Ca$_{3}$GaAsO$_{3}$ (space group No. 194) by MACE-MPA-0 (machine-learned potential) -> lowest zone-centre optic mode frequency (negative when imaginary) -197.1 cm⁻¹
ErCuGe (space group P63mc) by DFT (r2SCAN) -> volume 18.2 Å³ per atom
zirconium nitride (100) on top of trigonal lanthanum oxide (0001) by r²SCAN+rVV10 (remark: this method failed a lab check: work of separation) -> work of separation W$_{sep}$ 1.70 J/m^2
SmOs$_{2}$B$_{2}$ (space group No. 70) by DFT (r2SCAN) -> plasma frequency 2.83 eV, Fermi-surface rms average of v$_{F}$ 3.83 ×10⁵ m/s, λ × ρ$_{0}$ 25.7 ×10⁻¹⁶ Ω m², lowest Drude plasma frequency 1.92 eV, maximum plasma frequency 3.20 eV, ρλ product along the best axis 20.9 ×10⁻¹⁶ Ω m²
Ca$_{2}$CrOsO$_{6}$ (space group No. 14) by r²SCAN+U -> volume 11.2 Å³ per atom
CaMg$_{2}$/H-terminated diamond(111) interface by r²SCAN with HSE06 band edges (remark: this method failed its lab check) -> n-type Schottky barrier 3.69 eV, p-type Schottky barrier 1.60 eV
Fd-3m Mg2GeO4(111) on Pbcn CaNb2O6(100) by r²SCAN+rVV10 with HSE06 band edges -> valence-band edge of Mg$_{2}$GeO$_{4}$ above that of CaNb$_{2}$O$_{6}$ 1.14 eV, conduction-band edge of Mg$_{2}$GeO$_{4}$ above that of CaNb$_{2}$O$_{6}$ 1.11 eV
CaAgZn$_{2}$ (space group No. 63) by DFT (r2SCAN) -> ρλ product along the least favorable axis 17.2 ×10⁻¹⁶ Ω m²
Na$_{2}$Ni(AsO$_{4}$)(CO$_{3}$) (space group No. 11) by r²SCAN+U -> m$_{h}$* along b 0.87 m_e, hole effective mass along the a axis 5.3 m_e
NASICON-type Na$_{4}$Hf$_{2}$Ge$_{3}$O$_{12}$ by DFT (r2SCAN) -> bulk modulus B$_{0}$ 99 GPa
trigonal silicon nitride (10-10) on top of antimony triiodide (01-12) by r²SCAN+rVV10 -> work of separation W$_{sep}$ 1.32 J/m^2, minimum distance across the interface d$_{min}$ 2.05 Å, interfacial dipole -0.625 eV
MgLaPdSi2 (space group F222) by DFT (r2SCAN) -> volume 19.3 Å³ per atom